Simulation summary

r2SCAN gives IrRhFeTa (I$\bar{4}$m2) a unit-cell volume (Z = 2) of 115.8 Å³.
r2SCAN gives GaN a unit-cell volume of 45.49 Å³ and a number of formula units Z of 2.
PBEsol predicts that Ga$_{12}$Cr (Im$\bar{3}$) has a unit-cell volume (26 atoms) of 418.4 Å³ and a volume per atom of 16.09 Å³.
HSE06 predicts that DyRh2PtB (P4/mmm) has a unit-cell volume of 73.96 Å³ and a number of formula units Z of 1.
r2SCAN gives Fe$_2$Sc (Fd$\bar{3}$m) a unit-cell volume of 347.8 Å³, a number of atoms in the cell of 24 and a volume per atom of 14.49 Å³.
r2SCAN gives AgK$_2$P (Cmcm) a unit-cell volume of 449.4 Å³ and a number of atoms in the cell of 16.
GFN1-xTB (tight binding) predicts that Ge$_2$SiC (P3m1) has a unit-cell volume of 72.63 Å³, a number of atoms in the cell of 4 and a volume per atom of 18.16 Å³.
r2SCAN predicts that SrBO$_4$Cl (Cm) has a unit-cell volume (14 atoms) of 222.0 Å³.
PBEsol gives Sc2InGaO6 (P-6m2) a unit-cell volume of 119.2 Å³ and a number of atoms in the cell of 10.
Stillinger-Weber (force field) predicts that CdHg4Zn3Te8 (R3m) has a unit-cell volume (hexagonal axes) of 1516 Å³, a number of atoms in the cell of 48 and a volume per atom of 31.58 Å³.
PBE gives ZrHfBa$_2$O$_6$ (P4/mmm) a unit-cell volume of 150.1 Å³, a number of formula units Z of 1 and a volume per atom of 15.01 Å³.
r2SCAN gives CuAu-ordered AlGaN$_2$ a unit-cell volume of 43.64 Å³, a number of formula units Z of 1 and a volume per atom of 10.91 Å³.
SevenNet-0 (machine-learned potential) gives PdS2F (C2221) a unit-cell volume (Z = 4) of 260.7 Å³ and a volume per atom of 16.29 Å³.
PBEsol predicts that CsCl-type RhAl has a unit-cell volume (2 atoms) of 26.25 Å³ and a volume per atom of 13.13 Å³.
PET-OMat-S (machine-learned potential) gives Mo$_2$BGe (P6$_3$/mmc) a unit-cell volume of 109.5 Å³, a number of formula units Z of 2 and a volume per atom of 13.69 Å³.
r2SCAN gives Ti$_4$GeB$_4$N (P$\bar{6}$m2) a unit-cell volume of 205.0 Å³ and a number of atoms in the cell of 20.
optPBE-vdW gives AuNaTe$_2$ (C2/m) a unit-cell volume (Z = 2) of 255.4 Å³ and a volume per atom of 31.92 Å³.
PBEsol gives LaPd2Al (Pmmn) a unit-cell volume of 163.2 Å³, a number of atoms in the cell of 8 and a volume per atom of 20.41 Å³.
r2SCAN gives FeY$_2$KO$_6$ (R$\bar{3}$) a unit-cell volume (hexagonal axes, Z = 3) of 416.6 Å³ and a volume per atom of 13.89 Å³.
r²SCAN+rVV10 predicts that CdK$_2$GeBr$_6$ (R3) has a unit-cell volume (hexagonal axes, Z = 3) of 939.9 Å³.
PBEsol predicts that Zn$_2$Ni$_4$Y$_2$La (C2/m) has a unit-cell volume of 317.0 Å³ and a number of atoms in the cell of 18.
HSE06 predicts that Cd$_2$Pb$_2$S$_3$Se (R3m) has a unit-cell volume (hexagonal axes) of 574.6 Å³, a number of formula units Z of 3 and a volume per atom of 23.94 Å³.
PBEsol predicts that In3Hf4O12 (R3) has a unit-cell volume (hexagonal axes, 57 atoms) of 699.4 Å³ and a volume per atom of 12.27 Å³.
r2SCAN predicts that Li5NI2 (Immm) has a unit-cell volume of 322.5 Å³ and a number of formula units Z of 2.
PET-OMat-S (machine-learned potential) gives Os$_2$Y (Fd$\bar{3}$m) a unit-cell volume (24 atoms) of 436.7 Å³.
PBEsol predicts that rhodochrosite (manganese carbonate) (R-3c, #167) has a unit-cell volume (hexagonal axes) of 300.0 Å³, a number of formula units Z of 6 and a volume per atom of 10.00 Å³.
PET-MAD-S 1.6+D3(BJ) (machine-learned potential) predicts that BiAlCaO (P6$_3$mc) has a unit-cell volume of 175.7 Å³ and a number of atoms in the cell of 8.
r²SCAN+rVV10 predicts that HgO (R-3) has a unit-cell volume (hexagonal axes) of 671.0 Å³ and a number of atoms in the cell of 36.
PET-OMat-S (machine-learned potential) predicts that Nb$_2$Ta$_2$AsP$_3$ (Pmm2) has a unit-cell volume of 131.6 Å³ and a number of formula units Z of 1.
r2SCAN gives anticotunnite Mg$_2$Si a unit-cell volume of 233.3 Å³, a number of atoms in the cell of 12 and a volume per atom of 19.44 Å³.
PBEsol predicts that La$_6$SbBiAs$_4$ (C2) has a unit-cell volume of 729.4 Å³ and a number of formula units Z of 2.
LDA predicts that Ac2ZnPb (Fm-3m) has a unit-cell volume (Z = 4) of 491.3 Å³ and a volume per atom of 30.71 Å³.